compound	symmetry	system	method	remark	result	lab value
Al3P2As	No. 119	(110) biaxial strain, ε = +0.5%	GFN1-xTB (tight binding)	-	E(ε) − E(0) 0.316 meV/atom; average in-plane stress (σ_xx + σ_yy)/2 (tensile > 0) 0.469 GPa	-
PdMo2V3	No. 123	-	r2SCAN meta-GGA	-	antiferromagnetic ordering temperature 274 K; magnetic ordering temperature in the mean-field approximation 322 K; asymptotic Curie temperature 152 K; magnon band width 310 meV; maximum spin wave speed c_max 62 km/s; smallest spin wave velocity 42 km/s	-
Y4Bi2PTe	P2/m	-	r²SCAN+rVV10	-	elastic stiffness constant C11 123 GPa; elastic stiffness constant C12 34.7 GPa; elastic stiffness constant C13 49.6 GPa; elastic stiffness constant C22 124 GPa; elastic stiffness constant C23 49.8 GPa; elastic stiffness constant C33 110 GPa	-
Sb3NS3	No. 176	-	HSE06 hybrid DFT	-	calculated bandgap 1.27 eV	-
MgNH(10-10) surface	No. 175	top layer H, then MgN	r2SCAN meta-GGA	-	out-of-plane displacement of outer hydrogen atoms (positive away from the slab centre) 0.34 Å	-
Al4Cu3Rh	No. 123	-	r2SCAN meta-GGA	without LO-TO splitting	highest optical phonon frequency at Γ 369 cm^-1	-
Pd5RhLa6	No. 71	-	r2SCAN meta-GGA	-	CIE L* 78; CIE 1976 a* coordinate -5; CIE 1976 b* coordinate 4; C* 7	-
InSn	P4/mmm	+2% uniaxial strain along [100], other dimensions held	optPBE-vdW	without LO-TO splitting	highest optical phonon frequency at Γ 79 cm^-1	-
Pd5Zr	No. 65	-	DFT (PBEsol)	-	softest optical mode frequency at q = 0 (negative if unstable) 124.7 cm^-1	-
Zn5MgS2Se2Te2	No. 5	-	HSE06 hybrid DFT	-	average volume per atom 24.4 Å3/atom	-
inverse spinel Fe2NiO4	No. 74	-	r²SCAN+U	-	shear modulus 75.8 GPa; elastic modulus 202 GPa; Poisson coefficient 0.33; density ρ 5.34 g/cm^3; bulk modulus B 198 GPa; Ranganathan–Ostoja-Starzewski anisotropy index 0.21	Fe2NiO4 (Fd-3m): Young's modulus = 180 GPa, Poisson's ratio = 0.327 (polycrystal, 298 K); Fe2NiO4 (trevorite, Fd-3m): shear modulus = 71.3 GPa (ultrasonic), density = 5.37 g/cm³ (X-ray), bulk modulus = 182.3 GPa (adiabatic, ultrasonic)
RbGeIO6	No. 149	-	r2SCAN meta-GGA	-	shear modulus 31 GPa; elastic modulus 80 GPa	-
MnS2C2N2	No. 12	-	r²SCAN+rVV10	-	magnetic moment per atom 0.00 Bohr magnetons per atom	-
Ag2AlBSe4	I-4	Se vacancy	DD-RSH-CAM	-	(2+/0) transition level above the valence band 1.11 eV; (2+/0) transition level below the conduction band 1.68 eV; (0/1−) acceptor level above the valence band 2.05 eV; (0/1−) acceptor level below the conduction band 0.74 eV; (1−/2−) double acceptor level above the valence band 2.67 eV; (1−/2−) double acceptor level below the conduction band 0.12 eV	-
Al3.778B0.222C3	No. 166	random alloy	r2SCAN meta-GGA	-	average volume per atom 11.3 Å3/atom	-
MgSrH4	No. 36	holes	r²SCAN with spin–orbit coupling	-	absolute Seebeck coefficient S(T = 300 K) at doping level N = 1e+18 cm⁻³ 476 μV/K; absolute Seebeck coefficient S(T = 300 K) at doping level N = 1e+19 cm⁻³ 281 μV/K; absolute Seebeck coefficient S(T = 300 K) at doping level N = 1e+20 cm⁻³ 113 μV/K; absolute Seebeck coefficient S(T = 300 K) at doping level N = 1e+21 cm⁻³ 56 μV/K	-
ZnIn2Se2S2	P1	at 300 K	r²SCAN+rVV10	-	a-axis phonon thermal conductivity κ_ph 5.1 W/m·K; phonon thermal conductivity along b 5.9 W/m·K; lattice thermal conductivity along [001] 6.7 W/m·K	-
Ga3CuTa2	No. 194	-	r2SCAN meta-GGA	-	shear modulus 111 GPa; elastic modulus 276 GPa	-
Cs3BS2O	No. 6	-	r2SCAN meta-GGA	-	electron effective mass 0.73 m₀	-
YNi2Ga	Pmma	-	r2SCAN meta-GGA	-	spectral extent of optical hyperbolicity 0.00 eV; mean imaginary dielectric constant ε₂ due to interband transitions at wavelengths of 800 to 2500 nm 46	-
Ni2La2O3N	No. 69	-	r²SCAN+rVV10	-	ΔH_f -2.08 eV/atom	-
W2NbS3Te3	No. 8	N_S (site 2 of 3), 1 out of 9	optB88-vdW	-	near-Fermi-level density of states (DOS, window half-width ≈ 0.4 eV) 0.387 states/eV per atom	-
Ta2TiMo5	I4/mmm	-	r²SCAN+SOC	-	near-Fermi-level density of states (DOS, window half-width ≈ 0.2 eV) 0.687 states/eV per atom	-
PbH4Se	No. 63	-	r²SCAN+rVV10	-	distance to the convex hull 65 meV/atom; crystal binding energy relative to isolated atoms 2.69 eV/atom; density ρ 4.70 g/cm^3; formation energy per atom including spin-orbit coupling -0.133 eV/atom	-
TaCrPtO6	No. 102	-	r²SCAN+U	-	B/G ratio 2.43; compressional wave velocity 6.54 km/s; S-wave velocity V_S 3.37 km/s; mean acoustic wave velocity 3.77 km/s; Debye temperature θ_D 507 K; minimum phonon thermal conductivity 1.5 W/m·K	-
TiPt2Al5	I4/mmm	+2.4% uniaxial strain along [100], other dimensions held	r2SCAN meta-GGA	-	mean nearest-neighbor separation 2.598 Å; shortest Pt nearest-neighbour distance 2.510 Å; maximum first-shell bond length around platinum 2.927 Å	-
AlFeCo2	No. 123	-	r2SCAN meta-GGA	-	F_vib(50 K) 47 meV/atom; F_vib(100 K) 46 meV/atom; F_vib(200 K) 36 meV/atom; F_vib(298 K) 17 meV/atom; F_vib(600 K) -81 meV/atom; F_vib(1000 K) -270 meV/atom	-
Cr8Ta3Ti	No. 156	-	r2SCAN meta-GGA	-	CIE L* 83; CIE 1976 a* coordinate -1; CIE 1976 b* coordinate -2; C* 2	-
NiCu2Mo	No. 123	in the MoRu2Ni lattice	HSE12s	-	softest optical mode frequency at q = 0 (negative if unstable) 148.3 cm^-1	-
RaSeO3	P21/m	-	r2SCAN meta-GGA	-	average QTAIM charge of Ra 1.71 e; average QTAIM charge of Se 1.97 e; average QTAIM charge of O -1.23 e	-
PuZnRbF6	No. 74	-	r²SCAN+U	-	magnetic moment per atom 0.56 Bohr magnetons per atom	-
Al3Hf3C5	No. 194	N_i	r2SCAN meta-GGA	-	relaxation volume of one N interstitial 10.0 Å3; net cell magnetic moment change ΔM for one added N atom 0.00 Bohr magnetons	-